First-principles data

DFT (r2SCAN) predicts that Ca2Pt3Ge in R-3m has a cell volume (hexagonal axes, Z = 3) of 332.5 Å³ and a volume per atom of 18.47 Å³.
PET-MAD-S 1.6+D3(BJ) (machine-learned potential) predicts that BiSbSeTe2 in R3m has a cell volume (hexagonal axes, Z = 3) of 476.0 Å³.
DFT (r2SCAN) predicts that LaThPN4 in P-3m1 has a cell volume of 201.5 Å³ and a number of formula units Z of 2.
DFT (r2SCAN) gives ReCoNi2 in Cmcm a cell volume (16 atoms) of 183.0 Å³.
r2SCAN+rVV10 gives Mg3Zn3Te5Se in Cm a cell volume (24 atoms) of 697.4 Å³.
DFT (r2SCAN) gives Zr6In2Al in P-62m a cell volume (Z = 1) of 202.9 Å³.
DFT (PBEsol) gives CoRuAl2 in P4/mmm a cell volume (4 atoms) of 49.20 Å³ and a volume per atom of 12.30 Å³.
DFT (PBEsol) predicts that Ni2In-type SrF2 in P63/mmc has a cell volume of 83.18 Å³ and a number of atoms in the cell of 6.